With r2SCAN+rVV10, we obtain for C$_{20}$H$_{10}$O$_4$ (P$\bar{1}$) a shortest C–H distance of 1.08 Å, a shortest C–O distance of 1.22 Å and a first-neighbor distance r(C–C) of 1.36 Å. Calculations on Zr2AgGa3 (Cm) with r²SCAN yield a shortest Ag–Ga distance of 2.51 Å, a first-neighbor distance r(Ga–Ga) of 2.51 Å and a shortest Zr–Ga distance of 2.87 Å. Calculations on C6H6BFO2 (P21/c) with r2SCAN+rVV10 yield a shortest H–O distance of 0.97 Å, a shortest C–H distance of 1.08 Å, a shortest C–F distance of 1.36 Å, a shortest B–O distance of 1.37 Å and a first-neighbor distance r(C–C) of 1.38 Å. With r²SCAN, we obtain for NiRh$_5$Ti$_2$ (Pbam) a shortest Ni–Rh distance of 2.61 Å and a shortest Ti–Rh distance of 2.63 Å. With r²SCAN, we obtain for Cu$_5$PdY$_6$ (Cmmm) a shortest Y–Cu distance of 2.97 Å and a shortest Y–Pd distance of 3.01 Å. Calculations on AgAuCl$_6$ (C2/m) with r2SCAN+rVV10 yield a first-neighbor distance r(Cl–Cl) of 2.10 Å, a shortest Au–Cl distance of 2.30 Å and a shortest Ag–Cl distance of 2.62 Å. Calculations on LiV$_2$F$_{10}$·2H$_2$O (P1) with r2SCAN+U+rVV10 yield a shortest O–H distance of 0.98 Å, a shortest H–F distance of 1.65 Å, a shortest V–F distance of 1.71 Å and a shortest Li–F distance of 1.80 Å. Calculations on CoHfRhZn (F$\bar{4}$3m) with r²SCAN yield a shortest Co–Zn distance of 2.65 Å, a shortest Hf–Co distance of 2.65 Å and a shortest Rh–Zn distance of 2.65 Å. With r²SCAN, we obtain for Sr2Rh4Ge3Sb (P-4m2) a shortest Rh–Ge distance of 2.51 Å, a shortest Rh–Sb distance of 2.58 Å and a shortest Sr–Rh distance of 3.32 Å. With r2SCAN+rVV10, we obtain for Rb(H2Se)(SeH) (Cmc21) a shortest H–Se distance of 1.48 Å and a shortest Rb–Se distance of 3.52 Å. With r2SCAN+rVV10, we obtain for C7H7ClCoN2O4 (C2/c) a shortest C–H distance of 1.08 Å, a shortest C–O distance of 1.25 Å, a shortest C–N distance of 1.33 Å, a shortest Co–O distance of 2.02 Å and a shortest Co–Cl distance of 2.59 Å. With r²SCAN, we obtain for Zn2NF (Pna21) a shortest Zn–N distance of 1.83 Å and a shortest Zn–F distance of 2.00 Å.